Calculated properties

Rb3Ca2CuCl9 in C2/m, no. 12 by HSE06 => computed band gap Eg 2.63 eV
Sn2Cd4Se3Te3 in Cm, no. 8 by HSE06 => density 5.479 g/cm3, mean nearest-neighbor separation 2.764 Å, unit-cell parameter a 7.455 Å, length of lattice vector b 13.33 Å, lattice parameter c 8.794 Å, ∠(a, c) of the conventional cell 115.0 deg
In3GaAl2As6 in P3m1, no. 156 by r2SCAN => lowest ω_opt(Γ) (< 0 if imaginary) 32.23 cm⁻¹, direction-averaged lattice contribution to the thermal conductivity at 300 K 16.82 W/(m·K), phonon thermal conductivity perpendicular to the c-axis at 300 K 19.97 W/(m·K), isotropic average of the lattice thermal conductivity tensor at 300 K in the absence of isotopic disorder 16.90 W/(m·K)
Rh3SbTe5 in Pnma, no. 62 by r2SCAN+rVV10 => density 8.30 g/cm3, decomposition energy (negative if stable) 9 meV per atom, density of states at the Fermi level 0.28 per eV per atom
Cu3Ga7 in Im-3m, no. 229 by r2SCAN => Fermi-level DOS projected onto Cu 3d orbitals (per eV per Cu atom) 0.093, Fermi-level DOS projected onto Ga 4s orbitals (per eV per Ga atom) 0.099, Fermi-level DOS projected onto Ga 4p orbitals (per eV per Ga atom) 0.22
Hf2N2S in P-3m1 by derived from evGW0 from r2SCAN and from G0W0@r2SCAN => band gap increase from G0W0 to evGW0 0.08 eV
KHgBiF6 in P-6, no. 174 by SevenNet-l3i5 (machine-learned potential) => volume 14.8 Å³/atom
CsHO in Cmc21, no. 36 by G0W0+BSE => binding energy of the first direct exciton 0.692 eV, n_BSE(589 nm) 1.776
Hf6Ni16Si7 in Fm-3m by r2SCAN => 5d orbital population per Hf atom (occupied states) 3.2, EF-referenced center of mass of the occupied Hf 5d partial DOS -2.82 eV, 3d orbital population per Ni atom (occupied states) 8.9, EF-referenced center of mass of the occupied Ni 3d partial DOS -2.41 eV, 3p orbital population per Si atom (occupied states) 3.2, EF-referenced center of mass of the occupied Si 3p partial DOS -4.49 eV
Na2Pb3NpS6 in C2/m by r2SCAN+rVV10 => E_above_hull 6 meV per atom, cohesive energy per atom 4.10 eV atom⁻¹, density 6.20 g/cm3, formation energy with SOC -1.121 eV atom⁻¹
alpha-silver antimony sulfide in C2/c, no. 15, Ag_i center, in the growth regime where the defect forms most readily by r2SCAN with HSE06 band edges => defect formation energy ΔHD,q (q = +1, EF = EV) -0.37 eV, defect formation energy ΔHD,q (q = 0, EF = EV) 1.46 eV, defect formation energy ΔHD,q (q = -1, EF = EV) 2.57 eV
alpha-Li2MnSnS4 by r2SCAN => bulk modulus divided by modulus of rigidity 2.38, longitudinal speed of sound 4.55 km s⁻¹, shear sound velocity 2.36 km s⁻¹, Debye velocity 2.64 km s⁻¹, Debye temp. 280 K, κL,min 0.65 W/(m·K)
CdScAu in P-62m by r2SCAN => volume 20.0 Å³/atom
NbIr2 in P6/mmm, no. 191 by PBEsol => bulk modulus 305 GPa
ZrTe4 in P4/mcc, no. 124 by r2SCAN+rVV10 => density of states at the Fermi level with spin-orbit coupling 0.27 per eV per atom
Ho2(C2O4)(HPO3)2·4H2O in P-1, no. 2 by r2SCAN => frequency of the strongest IR mode 3422 cm⁻¹, intensity of the strongest IR band 4404 km/mol, total IR intensity 22798 km/mol, highest polar LO phonon frequency 3699 cm⁻¹